First-principles data

According to a learned potential, at 300 K with vibrations, on a structure that the potential relaxed and DFT didn't, Cs2SrVF6 [Fm-3m] has a MLIP atomic volume at 300 K with phonon contributions of 18.16 Å3/atom.